Calculations on orthorhombic Ba4AgAuO6 (#63) with DFT (r2SCAN) yield a molar heat capacity at constant volume at 50 K of 86 J/(mol K), a molar heat capacity at constant volume at 100 K of 164 J/(mol K), a molar heat capacity at constant volume at 200 K of 235 J/(mol K), a molar heat capacity at constant volume at 298 K of 264 J/(mol K), a molar heat capacity at constant volume at 600 K of 289 J/(mol K) and a molar heat capacity at constant volume at 1000 K of 295 J/(mol K).
Calculations on tetragonal NbTa2Mo5 (#139) with PBEsol+DMFT yield an electronic specific heat coefficient C_el/T of 9.848 mJ/(mol K²).
With r2SCAN+U, we obtain for monoclinic Ca3EuV4O12 (#6) a distance to the convex hull of 0.0 meV/atom, an electronic density of states at the Fermi level N(E_F) of 0.25 per eV per atom, an unrenormalised electronic heat capacity coefficient of 11.8 mJ/(mol K²) and a mass density of 5.07 g/cm^3.
With PBEsol+DMFT, we obtain for orthorhombic Gd2MnFe2 (#71) (P = 5 GPa) an electronic specific heat coefficient C_el/T of 21.080 mJ/(mol K²).
With DFT (r2SCAN), we obtain for orthorhombic In2STe2 (#44) a frequency of the lowest Γ-point optical mode (negative values denote imaginary frequencies) of 47.72 1/cm, a mean linear expansion coefficient α at 300 K of 10.55 10⁻⁶/K, a Grüneisen γ(300 K) of 0.497, a C_p at 300 K of 119.90 J/(mol K) and an entropy at 298.15 K of 216.75 J/(mol K).
With DFT (r2SCAN), we obtain for Y2Nb3Ge4 (Pnma) a distance to the convex hull of 0.0 meV/atom, a cohesive energy of the solid of 5.60 eV atom⁻¹, an electronic density of states at the Fermi level N(E_F) of 0.33 per eV per atom, an unrenormalised electronic heat capacity coefficient of 7.02 mJ/(mol K²) and a mass density of 7.29 g/cm^3.
With r2SCAN+rVV10, we obtain for tetragonal CsNa2Pu2Br7 (#139) a distance to the convex hull of 56 meV/atom, a cohesive energy of the solid of 3.54 eV atom⁻¹, an electronic density of states at the Fermi level N(E_F) of 0.04 per eV per atom, an unrenormalised electronic heat capacity coefficient of 1.1 mJ/(mol K²), a mass density of 4.97 g/cm^3 and a formation energy with SOC of -1.742 eV atom⁻¹.
Calculations on Fe2NiInN (P4/mmm) with DFT (r2SCAN) yield a distance to the convex hull of 88 meV/atom, a cohesive energy of the solid of 4.30 eV atom⁻¹, an electronic density of states at the Fermi level N(E_F) of 0.21 per eV per atom, an unrenormalised electronic heat capacity coefficient of 2.50 mJ/(mol K²) and a mass density of 8.42 g/cm^3.
With DFT (r2SCAN), we obtain for orthorhombic Mg2Zr (#63) a distance to the convex hull of 71 meV/atom, a cohesive energy of the solid of 2.98 eV atom⁻¹, an electronic density of states at the Fermi level N(E_F) of 0.66 per eV per atom, an unrenormalised electronic heat capacity coefficient of 4.68 mJ/(mol K²) and a mass density of 3.43 g/cm^3.
Calculations on monoclinic AuSbTe4 (#12) with r2SCAN+rVV10 yield a distance to the convex hull of 76 meV/atom, a cohesive energy of the solid of 2.78 eV atom⁻¹, an electronic density of states at the Fermi level N(E_F) of 0.29 per eV per atom, an unrenormalised electronic heat capacity coefficient of 4.08 mJ/(mol K²), a mass density of 7.46 g/cm^3 and a formation energy with SOC of -0.013 eV atom⁻¹.
With r2SCAN+rVV10, we obtain for monoclinic Tl2Sc2TeS6 (#12) a vibrational entropy S_vib at T = 50 K of 68 J/(mol K), a vibrational entropy S_vib at T = 100 K of 154 J/(mol K), a vibrational entropy S_vib at T = 200 K of 296 J/(mol K), a vibrational entropy S_vib at T = 298 K of 395 J/(mol K), a vibrational entropy S_vib at T = 600 K of 580 J/(mol K) and a vibrational entropy S_vib at T = 1000 K of 718 J/(mol K).
With DFT (r2SCAN), we obtain for tetragonal VRhIr6 (#123) a distance to the convex hull of 25 meV/atom, a cohesive energy of the solid of 6.87 eV atom⁻¹, an electronic density of states at the Fermi level N(E_F) of 0.86 per eV per atom, an unrenormalised electronic heat capacity coefficient of 16.24 mJ/(mol K²), a mass density of 19.45 g/cm^3 and a formation energy with SOC of -0.270 eV atom⁻¹.